Calculated properties

formula; symmetry; method; interband part of Im ε(ω) at a photon energy of 3 eV; interband part of Im ε(ω) at a photon energy of 5 eV
Mg1 Pt2 Ti2; P4/mbm, No. 127; r2SCAN; 11; 13